Formula; Symmetry; Theory; Result
AlTiNbO6; P42nm; HSE06 hybrid DFT; unit-cell volume (Z = 2) 184.3 Å³
La2MgZrO; No. 123; r2SCAN meta-GGA; "volume of the unit cell 122.2 Å³; number of atoms in the cell 5; volume per atom 24.45 Å³"
NiRu2Co; No. 187; MACE-MPA-0 (machine-learned potential); "cell volume V 50.05 Å³; number of atoms in the cell 4; volume per atom 12.51 Å³"
Zr2CS MAX phase; P63/mmc; SCAN; "unit-cell volume 123.6 Å³; number of formula units Z 2; volume per atom 15.45 Å³"
TiSi4C5; No. 119; PET-MAD-S 1.6+D3(BJ) (machine-learned potential); "volume of the conventional unit cell (Z = 2) 215.3 Å³; volume per atom 10.76 Å³"
Cs2Li2TiTe4; No. 21; DFT (PBEsol); "cell volume V 632.8 Å³; number of atoms in the cell 18"
TiPbB; Cmmm; r2SCAN meta-GGA; cell volume V (12 atoms) 204.1 Å³
CaPt2P2; No. 139; DFT-LDA; "volume of the conventional unit cell 163.0 Å³; number of formula units Z 2; volume per atom 16.30 Å³"